Simulation summary

Q: What does DFT-r2SCAN give for TlScF4 in C2/c?
A: The average volume of thallium atoms by Bader partitioning is 29.0 Å³, the average volume of scandium atoms by Bader partitioning is 8.2 Å³ and the average volume of fluorine atoms by Bader partitioning is 15.3 Å³.

Task: estimate the DFT-r2SCAN result for the zinc chromium nitride Zn2CrN3 in #36.
Answer: average volume of zinc atoms by Bader partitioning 10.4 Å³, average volume of chromium atoms by Bader partitioning 8.0 Å³ and average volume of nitrogen atoms by Bader partitioning 13.0 Å³

Q: What does DFT-r2SCAN give for BaHg2F6 in P-31m?
A: The average volume of barium atoms by Bader partitioning is 27.0 Å³, the average volume of mercury atoms by Bader partitioning is 18.7 Å³ and the average volume of fluorine atoms by Bader partitioning is 17.4 Å³.

Q: What does r2SCAN+U give for the yttrium actinium molybdenum oxide YAc2MoO6 in #14?
A: The average volume of yttrium atoms by Bader partitioning is 11.8 Å³, the average volume of actinium atoms by Bader partitioning is 21.4 Å³, the average volume of molybdenum atoms by Bader partitioning is 12.3 Å³ and the average volume of oxygen atoms by Bader partitioning is 13.9 Å³.

Q: What does DFT-r2SCAN give for the Ta-Nb-Rh-Au compound TaNbRhAu in #99?
A: The average volume of tantalum atoms by Bader partitioning is 15.0 Å³, the average volume of niobium atoms by Bader partitioning is 15.3 Å³, the average volume of rhodium atoms by Bader partitioning is 17.3 Å³ and the average volume of gold atoms by Bader partitioning is 19.8 Å³.

Q: What does DFT-r2SCAN give for the Tm-Mn compound TmMn2 in #194?
A: The average volume of thulium atoms by Bader partitioning is 17.4 Å³ and the average volume of manganese atoms by Bader partitioning is 20.1 Å³.

Task: estimate the DFT-r2SCAN result for MoO3 in Pna21.
Answer: average volume of molybdenum atoms by Bader partitioning 9.1 Å³ and average volume of oxygen atoms by Bader partitioning 14.8 Å³

Q: What does r2SCAN+U give for RbWO(P2O7) in P21/c?
A: The average volume of rubidium atoms by Bader partitioning is 26.4 Å³, the average volume of tungsten atoms by Bader partitioning is 10.2 Å³, the average volume of phosphorus atoms by Bader partitioning is 2.8 Å³ and the average volume of oxygen atoms by Bader partitioning is 16.5 Å³.